Computed values

A substitutional Cl impurity at the O site adjacent to a substitutional Y impurity at the Zr site in monoclinic zirconium(IV) oxide was studied in PBE0 (remark: the host may rearrange around Cl_O–Y_Zr(+2); the host may rearrange around Cl_O(+3)), where its binding energy Eb (positive if bound) for Cl_{O}••• + Y_{Zr}′ ⇌ (Cl_{O}–Y_{Zr})•• equals 0.85 eV.
A substitutional La impurity at the Zr site adjacent to a substitutional W impurity at the Hf site in ordered Hf0.5Zr0.5O2 (Pc) (ordered mixed crystal) was studied in DFT-r2SCAN, where its binding energy Eb (positive if bound) for La_{Zr}× + W_{Hf}•• ⇌ (La_{Zr}–W_{Hf})•• equals 0.29 eV, its binding energy Eb (positive if bound) for La_{Zr}′ + W_{Hf}•• ⇌ (La_{Zr}–W_{Hf})• equals 0.59 eV, its binding energy Eb (positive if bound) for La_{Zr}′ + W_{Hf}• ⇌ (La_{Zr}–W_{Hf})× equals 0.47 eV, its binding energy Eb (positive if bound) for La_{Zr}′ + W_{Hf}× ⇌ (La_{Zr}–W_{Hf})′ equals 0.17 eV, its binding energy Eb (positive if bound) for La_{Zr}′ + W_{Hf}′ ⇌ (La_{Zr}–W_{Hf})′′ equals 0.04 eV and its binding energy Eb (positive if bound) for La_{Zr}′ + W_{Hf}′′ ⇌ (La_{Zr}–W_{Hf})′′′ equals 0.13 eV.
Within DFT-r2SCAN, In on Hf's site next to Mg on Hf's site in monoclinic HfO2 (P21/c) is found to have a binding energy Eb (positive if bound) for In_{Hf}′ + Mg_{Hf}× ⇌ (In_{Hf}–Mg_{Hf})′ of 0.49 eV and a binding energy Eb (positive if bound) for In_{Hf}′ + Mg_{Hf}′′ ⇌ (In_{Hf}–Mg_{Hf})′′′ of -0.32 eV.
Within DFT-HSE06, a vacancy of Si next to interstitial H in HfSiO4 (I41/amd) (remark: the host may rearrange around v_Si–H_i(0); v_Si can rearrange into a lower defect) is found to have a binding energy Eb (positive if bound) for v_{Si}′ + H_{i}• ⇌ (v_{Si}–H_{i})× of 2.76 eV.
Within DFT-r2SCAN, a substitutional N impurity at the O site adjacent to F at an interstitial site in quartz (silicon(IV) oxide) (P3221) (remark: N_O–F_i can rearrange into a lower defect; F_i can rearrange into a lower defect) is found to have a binding energy Eb (positive if bound) for N_{O}• + F_{i}× ⇌ (N_{O}–F_{i})• of 2.78 eV, a binding energy Eb (positive if bound) for N_{O}× + F_{i}× ⇌ (N_{O}–F_{i})× of 2.41 eV, a binding energy Eb (positive if bound) for N_{O}× + F_{i}′ ⇌ (N_{O}–F_{i})′ of 0.24 eV and a binding energy Eb (positive if bound) for N_{O}′ + F_{i}′ ⇌ (N_{O}–F_{i})′′ of -1.12 eV.
Within DFT-HSE06, S at a substitutional site adjacent to F at an interstitial site in diamond cubic elemental silicon is found to have a binding energy Eb (positive if bound) for Fermi level at the valence band maximum of 0.51 eV, a binding energy Eb (positive if bound) for Fermi level in the middle of the gap of 1.62 eV, a binding energy Eb (positive if bound) for Fermi level at the conduction band minimum of 1.34 eV and a binding energy Eb (positive if bound) for neutral pair from neutral constituents of 2.02 eV.
A B-on-N antisite defect adjacent to a substitutional Mg impurity at the B site in h-boron nitride was studied in DFT-HSE06, where its binding energy Eb (positive if bound) for Fermi level in the middle of the gap equals 2.42 eV and its binding energy Eb (positive if bound) for neutral pair from neutral constituents equals 3.34 eV.
Within DFT-HSE06, B on Ga's site next to interstitial Ga in wurtzite GaN (P63mc) (remark: the host may rearrange around B_Ga–Ga_i(-1)) is found to have a binding energy Eb (positive if bound) for B_{Ga}× + Ga_{i}• + 2 e⁻ ⇌ (B_{Ga}–Ga_{i})′ of 3.71 eV.
Within DFT-HSE06, Ge on Si's site next to P on Si's site in β-Si3N4 (P63/m) (remark: Ge_Si–P_Si(-3) has rearranged away from the named sites; some electrons of Ge_Si–P_Si(-3) may be the host's own) is found to have a binding energy Eb (positive if bound) for Ge_{Si}′′ + P_{Si}′ ⇌ (Ge_{Si}–P_{Si})′′′ of -0.39 eV.